Calculated properties

[r2SCAN with HSE06 band edges] LiCa2C3H (space group P4/mbm), N on C's site, site 4g at 0.36 0.86 0 (remark: further charges may be stable): E(1+/1-) - E_VBM = 1.72 eV, E_CBM - E(1+/1-) = 0.27 eV
[r2SCAN with HSE06 band edges] kyanite (Al2SiO5), Al_Si, crystallographic site 2i, (x, y, z) = (0.31, 0.29, 0.67) (remark: further charges may be stable): E(0/1-) - E_VBM = 1.98 eV, E_CBM - E(0/1-) = 5.72 eV